Computed values

Task: estimate the r²SCAN+U result for NaMoO3 (sodium molybdenum oxide) [P-1, triclinic].
Answer: unit cell volume (Z = 4) 227.4 Å³

Q: What does r²SCAN+rVV10 give for Ba5Si3 (barium silicide) [I4/mcm, tetragonal]?
A: The unit cell volume (32 atoms) is 1176 Å³ and the volume per atom is 36.75 Å³.

Q: What does r²SCAN give for Ti2VAuN (titanium vanadium gold nitride) [P4/mmm, tetragonal]?
A: The unit cell volume is 67.80 Å³ and the number of formula units Z is 1.

Q: What does r²SCAN give for Na2ZnSiO4 [Pc]?
A: The unit cell volume is 199.3 Å³, the number of formula units Z is 2 and the volume per atom is 12.46 Å³.

Task: estimate the LDA result for LaGe2NbO8 [I-4m2, tetragonal].
Answer: unit cell volume 302.7 Å³ and number of formula units Z 2

Task: estimate the r²SCAN result for NaLiTaNbO6 [R3].
Answer: unit cell volume (hexagonal axes) 359.2 Å³, number of formula units Z 3 and volume per atom 11.97 Å³

Q: What does PBE give for YAlN2 [P-6m2]?
A: The unit cell volume is 56.85 Å³, the number of formula units Z is 1 and the volume per atom is 14.21 Å³.

Q: What does r²SCAN give for Sn3SeTe2 [P-3m1, trigonal]?
A: The unit cell volume (Z = 1) is 183.2 Å³ and the volume per atom is 30.53 Å³.